## NbTa3C5 (Cm)
PET-OMat-S (machine-learned potential) results
cell volume V: 218.8 Å³
number of atoms in the cell: 18